{"compound": "Mg2AuIn", "space_group": "Fm-3m", "method": "r2SCAN", "volume of the unit cell [Å³]": 313.5, "number of formula units Z": 4}
{"compound": "Pt2V8O15", "space_group": "C2/c", "method": "r2SCAN+U", "volume of the unit cell [Å³]": 1064, "number of formula units Z": 4}
{"compound": "bismuth antimonide", "space_group": "No. 11", "method": "PET-OMat-S (machine-learned potential)", "volume of the unit cell (Z = 2) [Å³]": 139.4}
{"compound": "SiSSe", "space_group": "No. 156", "method": "PBE+D3(BJ)", "volume of the unit cell (Z = 1) [Å³]": 57.86, "volume per atom [Å³]": 19.29}
{"compound": "Na2FeO3", "space_group": "No. 164", "method": "r2SCAN+U", "volume of the unit cell (6 atoms) [Å³]": 67.44}
{"compound": "HfSnWSe6", "space_group": "No. 3", "method": "r2SCAN+rVV10", "volume of the unit cell [Å³]": 1918, "number of formula units Z": 8, "volume per atom [Å³]": 26.64}
{"compound": "Ge3Si3N8", "space_group": "No. 9", "method": "PBE", "volume of the unit cell [Å³]": 653.1, "number of formula units Z": 4}
{"compound": "PaNBr", "space_group": "No. 166", "method": "r2SCAN+rVV10", "volume of the unit cell (hexagonal axes, 18 atoms) [Å³]": 394.6}
{"compound": "zinc-blende aluminium arsenide", "method": "PBEsol", "volume of the unit cell (8 atoms) [Å³]": 183.7}
{"compound": "Pr12Ni6Ge", "space_group": "No. 204", "method": "r2SCAN", "volume of the unit cell [Å³]": 1018, "number of atoms in the cell": 38, "volume per atom [Å³]": 26.80}
{"compound": "Cr3SnGe2", "space_group": "No. 191", "method": "r2SCAN", "volume of the unit cell [Å³]": 94.93, "number of atoms in the cell": 6}
{"compound": "AuZn5", "space_group": "No. 189", "method": "LDA", "volume of the unit cell [Å³]": 82.46, "number of formula units Z": 1, "volume per atom [Å³]": 13.74}